Simulation summary

trigonal GaSi₂Se (space group P3̄m1) | r²SCAN+rVV10 | κ_lat along the highest-conductivity axis (T = 300 K, r2SCAN+rVV10) 37.2 W m-1 K-1